{"compound": "bixbyite In2O3", "space_group": "Ia-3", "system": "C on O's site next to Mg on In's site", "method": "r2SCAN", "remark": "C_O–Mg_In(+3) has rearranged away from the named sites; the host may rearrange around C_O(+4)", "E_bind (energy released on pairing) for C_O^+4 + Mg_In^-1 -> (C_O–Mg_In)^+3 [eV]": 2.25}
{"compound": "tetragonal intermetallic Ti3VCo2", "space_group": "No. 123", "method": "r2SCAN", "(ρλ)_max (worst transport axis) [×10⁻¹⁶ Ω m²]": 13.2, "spin polarisation of the current [%]": -14}